| crystal | symmetry | method | result |
|---|---|---|---|
| AgAl3As2Se2 | P-4m2 | MS0 | formation energy -0.64 eV atom⁻¹ |
| Sn4GeSe6 | Cc | r²SCAN+rVV10 | volume per atom 30.5 Å3/atom |
| intermetallic LaZnAl | Pnma | r2SCAN | dip position in the reflection spectrum 660 nm; R at the reflectance dip 57 % |
| CdGaAlSeS2Te | P1 | PBEsol | min. optical phonon freq. at Γ (imag. as negative) 58.41 cm^-1; average ε_∞ 7.050; n_∞ (orientational average) 2.655 |